Calculated properties

crystal  space group  theory  remark  result
Cs5AuSe2  Cm  HSE06  -  unit cell volume (Z = 2) 812.5 Å³
KGaSe2  I-42d  GGA-PBEsol  -  unit cell volume 453.7 Å³; number of formula units Z 4; volume per atom 28.36 Å³
ordered Ga0.5Al0.5Sb  P-4m2  r²SCAN  -  unit cell volume 116.9 Å³; number of atoms in the cell 4
Sc5Sb4Se  Immm  r²SCAN+rVV10  -  unit cell volume (Z = 2) 483.2 Å³
ZrTiAs  I4/mmm  AM05  -  unit cell volume 206.0 Å³; number of formula units Z 4
Pd2ZnPb2  Cmce  r²SCAN+rVV10  -  unit cell volume 397.0 Å³; number of formula units Z 4; volume per atom 19.85 Å³
cupric oxide  R3m  r²SCAN  -  unit cell volume (hexagonal axes, 18 atoms) 199.9 Å³
MoPtNi6  Fmmm  GGA-PBEsol  -  unit cell volume 369.8 Å³; number of formula units Z 4
CeIn3  Pm-3m  vdW-DF-cx  -  unit cell volume 99.76 Å³; number of formula units Z 1
Ti5NbN6  P-3m1  GGA-PBEsol  -  unit cell volume 113.9 Å³; number of atoms in the cell 12; volume per atom 9.494 Å³
Pt2GaAl2  P-3m1  rev-vdW-DF2  -  unit cell volume (Z = 1) 81.50 Å³; volume per atom 16.30 Å³
Co4B6O13  I-43m  r²SCAN+U  -  unit cell volume (46 atoms) 420.0 Å³
Gd3Pt5  P-62m  r²SCAN  -  unit cell volume 164.8 Å³; number of atoms in the cell 8
Ba3NF3  R-3  r²SCAN+rVV10  -  unit cell volume (hexagonal axes, 42 atoms) 953.0 Å³
bismuth manganite  C2/c  AM05  -  unit cell volume (Z = 8) 479.6 Å³
ZnTiNb2O8  C2/c  r²SCAN  -  unit cell volume (Z = 4) 529.9 Å³
MnFe6  C2/m  MEAM (force field)  not the ground state  unit cell volume 166.0 Å³; number of formula units Z 2
CoAuInSb  P2/m  SevenNet-0 (machine-learned potential)  -  unit cell volume 161.8 Å³; number of atoms in the cell 8
ε-Ag3Sn  Pmmn  LDA  -  unit cell volume 142.2 Å³; number of formula units Z 2; volume per atom 17.78 Å³
Cs2PbCdCl6  P4/mmm  GGA-PBEsol  -  unit cell volume 320.3 Å³; number of formula units Z 1
Cs4Mg2SbAsI2  P1  PET-OMAD-S (machine-learned potential)  -  unit cell volume 436.4 Å³; number of atoms in the cell 10
Co2GaF7  P21212  r²SCAN+U  -  unit cell volume (Z = 4) 455.2 Å³; volume per atom 11.38 Å³
Zr3Au  P4/mmm  r²SCAN  -  unit cell volume (Z = 1) 86.26 Å³; volume per atom 21.57 Å³
RhVS4  P41  HSE06+D3  -  unit cell volume (24 atoms) 396.5 Å³; volume per atom 16.52 Å³
WMo2  Fmmm  HSEsol+SOC  -  unit cell volume 183.5 Å³; number of formula units Z 4; volume per atom 15.29 Å³
Mo2ReS3Se3  Cm  r²SCAN+D3(BJ)  -  unit cell volume 345.8 Å³; number of formula units Z 2
Sr3CaH6F2  F-43m  HSEsol  -  unit cell volume 1464 Å³; number of formula units Z 8
Ag4GeTe3  P63/mmc  GGA-PBE  -  unit cell volume (Z = 2) 413.0 Å³; volume per atom 25.81 Å³
K2Pb2S3  C2/m  r²SCAN+SOC  -  unit cell volume (14 atoms) 454.7 Å³
SrSnO3  R-3c  r²SCAN  -  unit cell volume (hexagonal axes) 396.9 Å³; number of formula units Z 6; volume per atom 13.23 Å³
AgInI2  I4/mcm  r²SCAN+rVV10  -  unit cell volume (16 atoms) 519.8 Å³
TiSnO4  I-4m2  PET-OMAD-S+D3(BJ) (machine-learned potential)  -  unit cell volume 150.0 Å³; number of atoms in the cell 12